Calculated properties

Au4SnGe2 (space group C2/m) by r2SCAN => principal EFG component Vzz at the Sn site -2.37 ×10²¹ V/m², Sn quadrupolar asymmetry parameter ηQ 0.56
MnAm6Si2S14 (space group P3) by HSE06 => theoretical E_gap 0.76 eV
PaC (space group Fm-3m) by the RPA on formation and cohesion (on r2SCAN's orbitals) => compound formation energy from RPA total energies -0.81 eV/atom
orthorhombic Hf2InB2 (space group Cmmm, orthorhombic) by HSE06 (remark: doubtful: it includes the strain energy of another functional's geometry) => formation energy per atom -0.66 eV/atom